First-principles data

Compound, Symmetry, Method, Result
VPd3, P63/mmc, r2SCAN, elastic stiffness constant C11 291 GPa; elastic stiffness constant C12 156 GPa; elastic stiffness constant C13 117 GPa; elastic stiffness constant C33 313 GPa; elastic stiffness constant C44 43.2 GPa
W2Sc4Si3C3, C2/c, r2SCAN, mean Bader basin volume V_Bader of Sc 10.2 Å^3; mean Bader basin volume V_Bader of W 14.7 Å^3; mean Bader basin volume V_Bader of Si 21.7 Å^3; mean Bader basin volume V_Bader of C 13.2 Å^3